Calculated properties

With r2SCAN, we obtain for Rb2CuAgH4 (Fddd) an energy above hull of 20 meV/atom, a cohesive energy of 2.34 eV/atom and a density of 3.78 g/cm³.

Calculations on CaLaNi₄Ge₂ (P6̄m2) with r2SCAN yield an electrons per atom (filled shells, La 5d) of 2.1, a band centre from the Fermi level (filled shells, La 5d) of -2.49 eV, an electrons per atom (filled shells, La 4f) of 0.2, a band centre from the Fermi level (filled shells, La 4f) of -1.78 eV, an electrons per atom (filled shells, Ni 3d) of 8.9 and a band centre from the Fermi level (filled shells, Ni 3d) of -1.96 eV.

Calculations on VMoP₂ (P3̄m1) with r2SCAN yield a mean interband ε2 from 800 to 2500 nm of 35.

Calculations on TcSi (110) (Pm3̄m) with r2SCAN yield a surface energy of 1.9 J/m².

Calculations on Li₃AlGa₂O₆ (Cm) with r2SCAN yield a density of 3.737 g/cm³, a mean distance to the nearest neighbour of 1.792 Å, a lattice constant a of 5.318 Å, a lattice constant b of 9.211 Å, a lattice constant c of 5.436 Å and a β of the conventional cell of 109.1 °.

With r2SCAN+rVV10, we obtain for sigma-nickel pyrophosphate (remark: not the ground state) a formation energy of -2.0 eV per atom.

Calculations on SrCa5Mg3 (P63/mcm) with r2SCAN yield a nearest neighbours (Ca–Mg) of 3.34 Å, a nearest neighbours (Ca–Ca) of 3.64 Å and a nearest neighbours (Sr–Sr) of 3.64 Å.

Calculations on Ba3SnAs3 (Pnma) with r2SCAN+rVV10 yield a mean Bader basin volume (Ba) of 29.5 Å³, a mean Bader basin volume (Sn) of 26.8 Å³ and a mean Bader basin volume (As) of 39.9 Å³.

With r2SCAN, we obtain for Pb2CdTe3 (I4/mmm) a volume of 33 Å³ per atom.

With HISS, we obtain for C40 tantalum digermanide an elastic constant C33 of 471.0 GPa, an elastic constant C44 of 124.3 GPa, a Poisson's ratio (Hill average) of 0.206, a longitudinal speed of sound in a polycrystal of 5.555 km/s, a transverse speed of sound in a polycrystal of 3.380 km/s and an elastic Debye temperature of 443.6 K.

With Boltzmann equation in PET-MAD, on a structure that the potential relaxed and DFT didn't, with Mg's mass set to 54.9, we obtain for magnesium sulfide (P4₂/mnm) (temperature: 300, mass of: Mg, mass: 54.9) a mean lattice thermal conductivity at 300 K by the Boltzmann equation in a learned potential, with one element's mass changed of 15.20 W/(m K), a lattice thermal conductivity in its best direction at 300 K by the Boltzmann equation in a learned potential, with one element's mass changed of 18.25 W/(m K), a lattice thermal conductivity in its worst direction at 300 K by the Boltzmann equation in a learned potential, with one element's mass changed of 13.68 W/(m K), a ratio of the best direction's lattice thermal conductivity to the worst's at 300 K by the Boltzmann equation in a learned potential, with one element's mass changed of 1.33, a mean lattice thermal conductivity with one isotope of each element at 300 K by the Boltzmann equation in a learned potential, with one element's mass changed of 16.03 W/(m K) and a mean width of the phonons, as a share of their frequency, at 300 K by the Boltzmann equation in a learned potential, with one element's mass changed of 1.12 %.

Calculations on the 193Ir Mössbauer spectrum of AgPb₂IrO₆ (R3) with r2SCAN yield an isomer shift against Ir metal (Ir) of 0.22 mm/s.

Calculations on CaPt₃B (P6̄m2) with r2SCAN yield a mean interband ε2 from 800 to 2500 nm of 33.

Calculations on Pb3TiO5 (P21) with PBEsol yield a theoretical widest gap near the Fermi level of 2.586 eV and a theoretical gap between filled and empty levels of 2.586 eV.

Calculations on Ba2PbUS6 (C2/m) with r2SCAN shifted to the HSE06 gap + spin-orbit coupling yield a theoretical onset above band gap of 0.35 eV, an onset of direct absorption at 10 per μm of 2.18 eV, a direct absorption at 589 nm of 5.9 per μm and an efficiency of an ideal solar cell 0.5 μm thick by direct absorption of 21.9 %.

With r2SCAN, we obtain for ScMg₂Pd₉ (P4/mmm) a plasma frequency of 4.68 eV, a rms Fermi velocity of 3.60 ×10⁵ m/s, a resistivity times mean free path of 9.95 ×10⁻¹⁶ Ω m², a lowest plasma frequency of 4.42 eV, a highest plasma frequency of 4.81 eV and a resistivity times mean free path along best axis of 9.74 ×10⁻¹⁶ Ω m².

With r2SCAN, we obtain for CaPtSn₂ (P2₁/m) an interband ε2 (3 eV) of 11 and an interband ε2 (5 eV) of 5.6.

Calculations on PbUSn₂S₆ (R3) with r2SCAN+rVV10 yield a nearest neighbours (U–S) of 2.55 Å, a nearest neighbours (Sn–S) of 2.76 Å and a nearest neighbours (Pb–S) of 2.87 Å.

With r2SCAN, we obtain for Ni₁₂AlSi₃ (P4/mmm) a volume of 11 Å³ per atom.

Calculations on CoRuSb₄ (P2/m) with r2SCAN yield a bulk over shear modulus of 1.40, a longitudinal sound speed of 5.09 km/s, a transverse sound speed of 3.08 km/s, a mean sound speed of 3.40 km/s, a Debye temperature of 369 K and a minimum lattice thermal conductivity of 0.83 W/(m K).

Calculations on Ag₂HgGeTe₃Se (Cm) with r2SCAN+rVV10 yield a shear modulus of 11.9 GPa, a Young's modulus of 32.3 GPa, a Poisson ratio of 0.36, a density of 6.60 g/cm³, a hydrostatic bulk modulus of 38.2 GPa and a universal anisotropy index of 1.3.

With r2SCAN with HSE06 band edges, we obtain for the H interstitial (Hᵢ) in wurtzite aluminum nitride (P6₃mc) a transition level above valence band (+1/-1) of 3.20 eV and a transition level below conduction band (+1/-1) of 2.40 eV.

Calculations on a neutral Al-site vacancy (V_Al) (8-fold site) in Ni₃Cu₃Al₂ (R3m) (32-atom supercell) with HSE06 yield a density of states within about 0.4 eV of the Fermi level of 0.367 states/eV per atom.

With r2SCAN, we obtain for VNiB₃ (Cmcm) a states at the Fermi level of 0.37 per eV per atom.